formula & symmetry & method & result \\
\hline
orthorhombic BiGa$_{2}$SbS$_{8}$ & #65 & DFT-HSE06 & unit cell volume 542.5 Å³; number of formula units Z 2 \\
tetragonal B$_{7}$NAs$_{6}$ & #119 & DFT-r2SCAN & unit cell volume (28 atoms) 350.5 Å³ \\
orthorhombic GaCu$_{2}$SmSr$_{2}$O$_{7}$ & #46 & r²SCAN+U & unit cell volume (52 atoms) 685.4 Å³ \\
trigonal GaInBAs$_{3}$ & #156 & PET-MAD-S 1.6 (machine-learned potential) & unit cell volume 128.5 Å³; number of formula units Z 1 \\
chalcopyrite copper gallium ditelluride & - & DFT-r2SCAN & unit-cell volume 437.3 Å³; number of atoms in the cell 16 \\
tetragonal FePt$_{3}$ & #123 & MACE-MPA-0 (machine-learned potential) & cell volume V 59.82 Å³; number of atoms in the cell 4 \\
monoclinic Pt$_{3}$HgS$_{4}$ & #14 & r²SCAN+rVV10 & unit cell volume 314.1 Å³; number of atoms in the cell 16; volume per atom 19.63 Å³ \\
CuAu3 & Pm-3m & DFT-r2SCAN & unit cell volume (4 atoms) 64.48 Å³ \\